Calculated properties

Fe14CoGa (space group Cmmm), interstitial H; DFT-r2SCAN; Eb of one added H atom: -0.10 eV; volume change on inserting one H atom: 2.8 Å^3; M_tot(host cell + one H atom) − M_tot(host cell): -0.09 μB; drop in the cell's total magnetization with one H atom added: 0.09 μB